Computed values

formula & space group & case & theory & remark & calculated energy gap [eV] & expt. \\
\hline
ZrSn2S4Se2 & C2/m & +3% biaxial strain in the (001) plane, other dimensions held & rev-vdW-DF2 & doubtful: the gap is so narrow that the bands may be crossed or inverted & 0.03 & - \\
ZrPdGeSi & No. 31 & - & vdW-DF-cx & - & 0.00 & - \\
tetragonal perovskite strontium hafnium oxide & - & uniaxial strain ∥ [110]: +0.75% & HSE06 & - & 5.61 & unstrained SrHfO3 (cubic perovskite, Pm-3m): band gap = 6.1 eV \\
ordered Sc0.125Al0.875N & No. 8 & - & HSE06 & - & 5.38 & - \\
ordered HfS0.5Te1.5 & No. 12 & atomically thin sheet, 2L & rVV10 & - & 0.00 & - \\
Ca2MgNi9 & R-3m & - & r2SCAN & - & 0.00 & - \\
Al7P3As2Sb2 & R3m & - & HSE06 & - & 0.79 & - \\
ScWC2 & No. 194 & - & r2SCAN & - & 0.00 & - \\
KLuP2S6 & No. 2 & - & r2SCAN & - & 2.95 & - \\
Li4MnW3O12 & No. 3 & - & HSE06 & - & 2.80 & - \\
In2Al2N3P & No. 8 & uniaxial strain ∥ [001]: +1.5% & HSE06 & - & 0.48 & - \\
HfPbO4 & No. 47 & keeping the HfSnO4 lattice & r²SCAN0 & - & 3.57 & - \\
Hf2N2S & No. 139 & - & LDA & - & 1.22 & - \\
YCoC2 & No. 38 & - & N12-SX & - & 0.00 & - \\
Mg2H2O3 & No. 164 & uniaxial strain ∥ [11-20]: -1% & rVV10 & - & 3.66 & - \\
C10H16N2O2 & No. 2 & at p = 1 GPa & evGW@r²SCAN & - & 5.91 & - \\
Cd3InAlS6 & No. 160 & keeping the Zn3InAlS6 lattice & B1WC & - & 0.94 & - \\
ordered Ba1.5Sr0.5CaMoO6 & No. 115 & - & HSE06 & - & 3.44 & - \\
K2PdO2 & Immm & - & HSE06 & - & 3.30 & - \\
Mo2Co5Ni & No. 38 & - & HSE06 & - & 0.00 & - \\
Mn2Co8Al5In & P2/m & - & HISS & - & 0.00 & - \\
ordered Hf0.25Ti0.75Se2 & No. 12 & biaxial ε∥ = +1.5%, (001) plane & PBEsol & - & 0.00 & - \\
CaEuV2O6 & No. 31 & - & HSE06 & - & 0.00 & - \\
Sr2NpS4 & No. 55 & - & HSE06 & - & 2.50 & - \\